LiVO₂(TeO₃) (P2₁2₁2₁)
functional: DFT (r2SCAN)
ΔE_hull: 0.0 meV/atom
cohesion energy: 4.83 eV/atom
density: 4.31 g/cc
SOC-corrected formation energy: -1.980 eV/atom

platinum disulfide (P6₃mc), temperature: 300 K
functional: r2SCAN+rVV10
third-order anharmonic force in classically sampled thermal configurations as a percent of the harmonic force: 12
percent 4-phonon contribution to τ⁻¹ of heat-carrying phonons: 6
coherences' conductivity κ_C as a percentage of total lattice thermal conductivity: 0.00

Na₂TlAgBr₆ (R3)
functional: r2SCAN+rVV10 shifted to the HSE06 gap
theoretical absorption onset relative to the band gap: 0.22 eV
threshold energy for direct absorption of 10 per micrometer: 2.03 eV
direct absorption coefficient at 589 nm: 16 per μm
photovoltaic efficiency limit of a 0.5 μm film from direct optical transitions: 26.9 %

Ag₂CdTiTe₄ (I-42m)
functional: PBEsol+DMFT
maximum dynamically screened moment of a d shell in the paramagnetic state: 0.039 μ_B
largest instantaneous d-shell magnetic moment: 1.548 μ_B

Zr₂ZnSi (Amm2)
functional: DFT (r2SCAN)
unscreened free-electron (Drude) plasma energy: 3.86 eV
unscreened plasma energy (minimum over polarisation directions): 3.13 eV
position of the lowest plasmon resonance: 16.62 eV
absorptance averaged over the solar spectrum in the opaque limit: 50 %
light transmittance τ_v of a 10 nm layer: 30 %
hyperbolic spectral bandwidth Δ(ħω): 0.00 eV

CsKPtSe₂ (Imm2)
functional: r2SCAN+rVV10
ΔE_hull: 27 meV/atom
cohesion energy: 3.69 eV/atom
density: 5.92 g/cc
SOC-corrected formation energy: -1.033 eV/atom

cubic Laves phase ytterbium dialuminide
functional: HSE06+D3
cell volume per atom: 19.8 Å³/atom

FeVO3 (P21/c)
functional: r2SCAN+U
paramagnetic Curie–Weiss temperature: -112 K